1. glassy B66C8N26 (mass density 3.087 g cm⁻³): r²SCAN+rVV10 (remark: a learned potential made the glass; the glass is under strong stress) optical relative permittivity ε_opt 10.1, static dielectric constant ε_0 15.6
2. KPaTiO5 (space group No. 15): r²SCAN with spin–orbit coupling valence-band spin splitting 0.00 meV, valence-band spin-splitting constant 0.00 eV Å, spin splitting Δ_CB 0.00 meV, conduction band spin splitting parameter α_c 0.00 eV Å